Simulation summary

* ordered In0.2Ga0.4Al0.4As in Imm2: PET-OMAD-S (machine-learned potential) lowest optical phonon frequency at Γ (imaginary shown as negative) 47.69 cm⁻¹, linear CTE α_avg (300 K) 4.543 ppm/°C, mode-averaged Grüneisen parameter at T = 300 K 0.529, C_p at 300 K 46.04 J/(mol K), standard entropy at 298.15 K 66.52 J/(mol K)